Computed values

Formula  Space group  Theory  Result
cubic NaSr4B3N6  Im-3m  PET-OMat-S (machine-learned potential)  cell volume V (28 atoms) 438.7 Å³
Si5C2Ge3  R3m  DFT-r2SCAN  volume of the unit cell (hexagonal axes) 496.9 Å³; number of formula units Z 3
NH4In(HPO3)2  P63mc  r²SCAN+rVV10  unit cell volume (Z = 2) 335.4 Å³; volume per atom 10.48 Å³
monoclinic Mg2ZrTiN4  P2/m  DFT-r2SCAN  volume of the conventional unit cell 85.12 Å³; number of formula units Z 1
cubic IrCu3  Pm-3m  DFT-r2SCAN  cell volume (4 atoms) 48.80 Å³; volume per atom 12.20 Å³
trigonal Sr3ZnNb2O9  P-3m1  DFT-r2SCAN  cell volume 194.1 Å³; number of atoms in the cell 15
hexagonal Er2Al3C4  P63/mmc  DFT-r2SCAN  cell volume V (18 atoms) 234.5 Å³
TiCoNiCu  Pmmm  DFT-r2SCAN  volume of the unit cell 46.32 Å³; number of formula units Z 1